Calculated properties

Task: estimate the r2SCAN meta-GGA result for Nb₃Fe₇CoAl (P3m1).
Answer: magnetization 1.20 T and Fermi-level spin polarization 40 %

Q: What does r2SCAN meta-GGA give for BaCeMnN₄ (P2₁/m)?
A: The magnetization is 0.10 T and the Fermi-level spin polarization is 100 %.